Computed values

MgCd4Se5 [R3m] / PET-OMAD-S (machine-learned potential) / conventional cell volume (hexagonal axes) 832.4 Å³ / number of formula units Z 3
cubic P2SeO7 [Pa-3] / DFT (r2SCAN) / conventional cell volume (Z = 4) 542.0 Å³
SnNbO3 [Fd-3m] / r2SCAN+rVV10 / conventional cell volume (Z = 16) 1162 Å³
ferroelectric NaNO2 / DFT (LDA) / conventional cell volume (Z = 2) 97.72 Å³
ZrSiSe [P4/nmm] / PET-OMAD-S+D3(BJ) (machine-learned potential) / conventional cell volume 103.6 Å³ / number of formula units Z 2 / volume per atom 17.26 Å³
orthorhombic CrSbSe3 [Pnma] / DFT (r2SCAN) / conventional cell volume (20 atoms) 485.0 Å³
wurtzite GaAs [P63mc] / GFN1-xTB (tight binding) / conventional cell volume 96.36 Å³ / number of formula units Z 2
rhombohedral NaSnS2 [R-3m] / OFR2 / conventional cell volume (hexagonal axes, Z = 3) 257.3 Å³ / volume per atom 21.44 Å³
monoclinic CaLa2TiO6 [P21/c] / DFT (LDA) / conventional cell volume 261.4 Å³ / number of formula units Z 2
hexagonal YAgGe [P63/mmc] / r2SCAN+SOC / conventional cell volume 127.7 Å³ / number of formula units Z 2
tetragonal TiTa2W5 [I4/mmm] / DFT (r2SCAN) / conventional cell volume 260.6 Å³ / number of atoms in the cell 16
tetragonal Y3Pt2Ga [P4/mmm] / DFT (LDA) / conventional cell volume 123.3 Å³ / number of formula units Z 1
tetragonal Fe6AlGe [P4/mmm] / DFT (PBEsol) / conventional cell volume 92.91 Å³ / number of formula units Z 1 / volume per atom 11.61 Å³
Mg2RhSe4 [Imma] / DFT (r2SCAN) / conventional cell volume (Z = 4) 627.2 Å³
rhombohedral YCoF6 [R-3] / DFT (PBEsol) / conventional cell volume (hexagonal axes, Z = 3) 368.9 Å³ / volume per atom 15.37 Å³
monoclinic K2Sn3Br8 [C2/m] / r2SCAN+rVV10 / conventional cell volume (26 atoms) 964.6 Å³
orthorhombic NaNb2H7 [Cmcm] / DFT (PBE) / conventional cell volume (Z = 4) 327.6 Å³ / volume per atom 8.190 Å³
Ag3Cd [Pnnm] / DFT (PBEsol) / conventional cell volume 138.5 Å³ / number of atoms in the cell 8
trigonal Ti2SnS2Se4 [P3m1] / rev-vdW-DF2 / conventional cell volume 203.9 Å³ / number of atoms in the cell 9 / volume per atom 22.65 Å³
orthorhombic MgCdB4 [Pmmm] / DFT (PBEsol) / conventional cell volume 60.77 Å³ / number of formula units Z 1
orthorhombic Cs2NaAlP2 [Ibam] / r2SCAN+rVV10 / conventional cell volume 681.8 Å³ / number of formula units Z 4
θ-CuGa2 [P4/mmm] / DFT (PBEsol) / conventional cell volume (3 atoms) 44.79 Å³
orthorhombic IrNiSi2 [Pmm2] / DFT (r2SCAN) / conventional cell volume (4 atoms) 49.89 Å³
triclinic Al2NbO5 [P-1] / DFT (r2SCAN) / conventional cell volume 693.1 Å³ / number of formula units Z 8